1. tetragonal Au3AcSi in #107: r²SCAN EFG tensor eigenvalue Vzz for Ac -0.95 ×10²¹ V/m², EFG asymmetry (Ac) 0.00, EFG asymmetry (Si) 0.00
2. rhombohedral GaCo4Ti3 in #166: r²SCAN EFG tensor eigenvalue Vzz for Ga 1.36 ×10²¹ V/m², EFG asymmetry (Ga) 0.00, absolute value of the nuclear quadrupole coupling constant of gallium 5.62 MHz, max. NQR freq. (Ga) 2.81 MHz
3. rhombohedral K2CaS2O8 in #166: r²SCAN EFG tensor eigenvalue Vzz for K -1.53 ×10²¹ V/m², EFG asymmetry (K) 0.00, absolute value of the nuclear quadrupole coupling constant of potassium 2.22 MHz, max. NQR freq. (K) 1.11 MHz, EFG tensor eigenvalue Vzz for Ca -3.37 ×10²¹ V/m², EFG asymmetry (Ca) 0.00
4. monoclinic Sn2Ag4Mg3 in #12: r²SCAN EFG tensor eigenvalue Vzz for Sn 10.9 ×10²¹ V/m², EFG asymmetry (Sn) 0.43
5. orthorhombic C8H4N2 in #31: r2SCAN+rVV10 EFG tensor eigenvalue Vzz for N -8.14 ×10²¹ V/m², EFG asymmetry (N) 0.13, absolute value of the nuclear quadrupole coupling constant of nitrogen 4.02 MHz, max. NQR freq. (N) 3.15 MHz
6. FeAuI4 in I-4: r2SCAN+U+rVV10 EFG tensor eigenvalue Vzz for Fe 2.03 ×10²¹ V/m², EFG asymmetry (Fe) 0.00, EFG tensor eigenvalue Vzz for I -34.1 ×10²¹ V/m², EFG asymmetry (I) 0.71, absolute value of the nuclear quadrupole coupling constant of iodine 568 MHz, max. NQR freq. (I) 157 MHz
7. orthorhombic In3Ba7N2 in #65: r²SCAN EFG tensor eigenvalue Vzz for N -0.63 ×10²¹ V/m², EFG asymmetry (N) 0.31, absolute value of the nuclear quadrupole coupling constant of nitrogen 0.309 MHz, max. NQR freq. (N) 0.256 MHz
8. Ca5Cu2In in I4/mcm: r²SCAN EFG tensor eigenvalue Vzz for Cu -2.41 ×10²¹ V/m², EFG asymmetry (Cu) 0.46, absolute value of the nuclear quadrupole coupling constant of copper 12.8 MHz, max. NQR freq. (Cu) 6.65 MHz, EFG tensor eigenvalue Vzz for In 1.21 ×10²¹ V/m², EFG asymmetry (In) 0.00
9. monoclinic CuY6Te5 in #12: r2SCAN+rVV10 EFG tensor eigenvalue Vzz for Cu 1.06 ×10²¹ V/m², EFG asymmetry (Cu) 0.75, absolute value of the nuclear quadrupole coupling constant of copper 5.65 MHz, max. NQR freq. (Cu) 3.08 MHz
10. SnZr2C MAX phase: r²SCAN EFG tensor eigenvalue Vzz for Zr 3.60 ×10²¹ V/m², EFG asymmetry (Zr) 0.00, absolute value of the nuclear quadrupole coupling constant of zirconium 15.3 MHz, max. NQR freq. (Zr) 4.59 MHz, EFG tensor eigenvalue Vzz for Sn -31.2 ×10²¹ V/m², EFG asymmetry (Sn) 0.00
11. MgMoF5 in C2/c: r2SCAN+U EFG tensor eigenvalue Vzz for Mg -2.36 ×10²¹ V/m², EFG asymmetry (Mg) 0.33, absolute value of the nuclear quadrupole coupling constant of magnesium 11.3 MHz, max. NQR freq. (Mg) 3.33 MHz, EFG tensor eigenvalue Vzz for Mo 9.27 ×10²¹ V/m², EFG asymmetry (Mo) 0.49
12. orthorhombic Sn6IrY2 in #65: r²SCAN EFG tensor eigenvalue Vzz for Y 1.22 ×10²¹ V/m², EFG asymmetry (Y) 0.46
13. orthorhombic Co2Pb2RbF11 in #44: r2SCAN+U EFG tensor eigenvalue Vzz for Co 22.5 ×10²¹ V/m², EFG asymmetry (Co) 0.18, absolute value of the nuclear quadrupole coupling constant of cobalt 228 MHz, max. NQR freq. (Co) 48.7 MHz
14. tetragonal Pt2Ti2La in #139: r²SCAN EFG tensor eigenvalue Vzz for La 7.51 ×10²¹ V/m², EFG asymmetry (La) 0.00, absolute value of the nuclear quadrupole coupling constant of lanthanum 37.4 MHz, max. NQR freq. (La) 8.02 MHz, EFG tensor eigenvalue Vzz for Ti 2.64 ×10²¹ V/m², EFG asymmetry (Ti) 0.00
15. tetragonal AlNi2Zr5 in #139: r²SCAN EFG tensor eigenvalue Vzz for Ni -0.88 ×10²¹ V/m², EFG asymmetry (Ni) 0.00, absolute value of the nuclear quadrupole coupling constant of nickel 3.43 MHz, max. NQR freq. (Ni) 1.72 MHz, EFG tensor eigenvalue Vzz for Al 0.18 ×10²¹ V/m², EFG asymmetry (Al) 0.00
16. orthorhombic Ni6Sr3As2P4 in #71: r²SCAN EFG tensor eigenvalue Vzz for As 8.20 ×10²¹ V/m², EFG asymmetry (As) 0.21, absolute value of the nuclear quadrupole coupling constant of arsenic 61.7 MHz, max. NQR freq. (As) 31.1 MHz, EFG tensor eigenvalue Vzz for P 1.65 ×10²¹ V/m², EFG asymmetry (P) 0.07
17. orthorhombic NbH in #66: r²SCAN EFG tensor eigenvalue Vzz for Nb 2.87 ×10²¹ V/m², EFG asymmetry (Nb) 0.36, absolute value of the nuclear quadrupole coupling constant of niobium 22.2 MHz, max. NQR freq. (Nb) 3.66 MHz, EFG tensor eigenvalue Vzz for H -0.41 ×10²¹ V/m², EFG asymmetry (H) 0.17
18. Ca2Rh3IrSi4 in P-4m2: r²SCAN EFG tensor eigenvalue Vzz for Ca 0.83 ×10²¹ V/m², EFG asymmetry (Ca) 0.28, absolute value of the nuclear quadrupole coupling constant of calcium 0.817 MHz, max. NQR freq. (Ca) 0.174 MHz
19. orthorhombic CdGdRbS3 in #63: r2SCAN+rVV10 EFG tensor eigenvalue Vzz for Rb 1.67 ×10²¹ V/m², EFG asymmetry (Rb) 0.69, absolute value of the nuclear quadrupole coupling constant of rubidium 5.39 MHz, max. NQR freq. (Rb) 2.90 MHz, EFG tensor eigenvalue Vzz for Gd 8.83 ×10²¹ V/m², EFG asymmetry (Gd) 0.69
20. tetragonal AcSrON in #123: r²SCAN EFG tensor eigenvalue Vzz for O -1.79 ×10²¹ V/m², EFG asymmetry (O) 0.00, absolute value of the nuclear quadrupole coupling constant of oxygen 1.11 MHz, max. NQR freq. (O) 0.333 MHz, EFG tensor eigenvalue Vzz for N 1.80 ×10²¹ V/m², EFG asymmetry (N) 0.00
21. NiRhPt2 in Cmmm: r²SCAN EFG tensor eigenvalue Vzz for Ni -4.21 ×10²¹ V/m², EFG asymmetry (Ni) 0.70, absolute value of the nuclear quadrupole coupling constant of nickel 16.5 MHz, max. NQR freq. (Ni) 8.89 MHz, EFG tensor eigenvalue Vzz for Rh 1.74 ×10²¹ V/m²
22. orthorhombic Cu2PdCa2 in #71: r²SCAN EFG tensor eigenvalue Vzz for Ca -1.63 ×10²¹ V/m², EFG asymmetry (Ca) 0.21, absolute value of the nuclear quadrupole coupling constant of calcium 1.60 MHz, max. NQR freq. (Ca) 0.342 MHz, EFG tensor eigenvalue Vzz for Pd -10.1 ×10²¹ V/m², EFG asymmetry (Pd) 0.06
23. tetragonal CuYOS in #129: r²SCAN EFG tensor eigenvalue Vzz for O 1.29 ×10²¹ V/m², EFG asymmetry (O) 0.00, absolute value of the nuclear quadrupole coupling constant of oxygen 0.797 MHz, max. NQR freq. (O) 0.239 MHz, EFG tensor eigenvalue Vzz for S -0.62 ×10²¹ V/m², EFG asymmetry (S) 0.00
24. V5As4 in I4/m: r²SCAN EFG tensor eigenvalue Vzz for As -9.28 ×10²¹ V/m², EFG asymmetry (As) 0.00, absolute value of the nuclear quadrupole coupling constant of arsenic 69.7 MHz, max. NQR freq. (As) 34.9 MHz
25. In7IrVO8 in F-43m: r²SCAN EFG tensor eigenvalue Vzz for V 8.62 ×10²¹ V/m², EFG asymmetry (V) 0.01, absolute value of the nuclear quadrupole coupling constant of vanadium 10.8 MHz, max. NQR freq. (V) 2.32 MHz
26. monoclinic In9Mg3Sr in #12: r²SCAN EFG tensor eigenvalue Vzz for Sr 0.79 ×10²¹ V/m², EFG asymmetry (Sr) 0.17, absolute value of the nuclear quadrupole coupling constant of strontium 5.84 MHz, max. NQR freq. (Sr) 0.971 MHz
27. monoclinic SnSc2Tl2S6 in #12: r2SCAN+rVV10 EFG tensor eigenvalue Vzz for Tl -10.1 ×10²¹ V/m², EFG asymmetry (Tl) 0.04, EFG tensor eigenvalue Vzz for Sc 0.36 ×10²¹ V/m², EFG asymmetry (Sc) 0.64, absolute value of the nuclear quadrupole coupling constant of scandium 1.93 MHz, max. NQR freq. (Sc) 0.395 MHz
28. tetragonal GaPt5Sc in #123: r²SCAN EFG tensor eigenvalue Vzz for Sc -1.04 ×10²¹ V/m², EFG asymmetry (Sc) 0.00, absolute value of the nuclear quadrupole coupling constant of scandium 5.53 MHz, max. NQR freq. (Sc) 1.19 MHz, EFG tensor eigenvalue Vzz for Ga 0.33 ×10²¹ V/m², EFG asymmetry (Ga) 0.00
29. Se2S in C2: r2SCAN+rVV10 EFG tensor eigenvalue Vzz for Se -59.0 ×10²¹ V/m², EFG asymmetry (Se) 0.36, EFG tensor eigenvalue Vzz for S -22.8 ×10²¹ V/m², EFG asymmetry (S) 0.55, absolute value of the nuclear quadrupole coupling constant of sulfur 38.2 MHz, max. NQR freq. (S) 20.0 MHz
30. tetragonal InZnAg2S4 in #82: r²SCAN EFG tensor eigenvalue Vzz for Zn 0.08 ×10²¹ V/m², EFG asymmetry (Zn) 0.00, absolute value of the nuclear quadrupole coupling constant of zinc 0.236 MHz, max. NQR freq. (Zn) 0.071 MHz, EFG tensor eigenvalue Vzz for In -0.41 ×10²¹ V/m², EFG asymmetry (In) 0.00
31. orthorhombic Ga4PtRuSc2 in #38: r²SCAN EFG tensor eigenvalue Vzz for Ru 1.61 ×10²¹ V/m², absolute value of the nuclear quadrupole coupling constant of ruthenium 18.0 MHz, max. NQR freq. (Ru) 5.07 MHz
32. orthorhombic PuNi2O6 in #58: r2SCAN+U EFG tensor eigenvalue Vzz for Ni -1.40 ×10²¹ V/m², EFG asymmetry (Ni) 0.38, absolute value of the nuclear quadrupole coupling constant of nickel 5.50 MHz, max. NQR freq. (Ni) 2.82 MHz